Calculated properties

r2SCAN+rVV10 predicts that tetragonal PdRb2CsCl5 (No. 127) has a DOS effective mass md* of the conduction band of 12 m0, a NC (300 K) of 1.1e+21 cm^-3, an energy offset of the second conduction band from the first of 0.00 eV, a mh of 5.4 m0, a mh* (DOS) of 11 m0 and a valence band effective density of states Nv at room temperature of 9.3e+20 cm^-3.
HSE06 with spin–orbit coupling gives electron transport in rhombohedral BeK4P2 (No. 166) an absolute Seebeck coefficient S(T = 600 K) at doping level N = 1e+18 cm⁻³ of -436 μV/K, an absolute Seebeck coefficient S(T = 600 K) at doping level N = 1e+19 cm⁻³ of -244 μV/K and an absolute Seebeck coefficient S(T = 600 K) at doping level N = 1e+20 cm⁻³ of -87 μV/K.